Computed values

crystal; symmetry; system; functional; remark; result
RbNaTiO3; C2/c; -; PBEsol; -; mean distance from Na to its 5 nearest neighbours 2.331 Å
vacancy-ordered double perovskite Cs2TeI6; -; +2.4% biaxial (001) strain at constant perpendicular cell length; HSE06@PBE; -; calculated smallest direct gap 2.244 eV
ceria (CeO2); Fm-3m; -; mBJ; doubtful; mean electron mass 4.24 electron masses
Sc3BPb; Pm-3m; -; B3PW91; -; calculated band gap 0.0 eV